Simulation summary

crystal & symmetry & system & theory & remark & result \\
\hline
In₂AlN₃ & Cmc2₁, no. 36 & oxygen-on-nitrogen substitution, Wyckoff position 8b at (0.15, 0.18, 0.6) & r²SCAN with HSE06 band edges & further charges may be stable & transition level above valence band (+1/0) 2.04 eV; transition level below conduction band (+1/0) 0.02 eV \\
ZnBe₂S₃ & Fdd2, no. 43 & - & strained cells' stresses (r²SCAN+rVV10) & - & longitudinal modulus, as AMSET was given it 166 GPa \\